With r2SCAN, we obtain for monoclinic BaPdS₂O₆ (C2/c, No. 15) a theoretical density of 4.112 g/cm³, an avg. NN distance rNN of 1.708 angstrom, an a-axis length of 8.130 angstrom, a lattice parameter b of 5.061 angstrom, a cell parameter along the c axis of 15.87 angstrom and a ∠(a, c) of the conventional cell of 91.93 deg.